Computed values

According to HSE06, CaWO4 (space group I41/a) has a net magnetic moment of 0.00 μB per atom.

According to r²SCAN, Mn4Co8Ga3Al (space group R-3m) has a net magnetic moment of 0.00 μB per atom.

According to r²SCAN, LuSb3O6 (space group R-3) has a net magnetic moment of 0.00 μB per atom.

At the r2SCAN+rVV10 level, UP₂O₆F₂ (space group P3̄m1, trigonal) shows a net magnetic moment of 0.00 μB per atom.

According to r²SCAN, sphalerite (ZnS) has a net magnetic moment of 0.00 μB per atom.

According to r²SCAN, Ti₁₂NiAl₃ (space group P4/mmm, tetragonal) has a net magnetic moment of 0.00 μB per atom.

At the HSEsol level, MgF2 (space group P-31m) shows a net magnetic moment of 0.00 μB per atom.

According to r²SCAN, Hf₂ZrV₉ (space group R3̄m, rhombohedral) has a net magnetic moment of 0.02 μB per atom.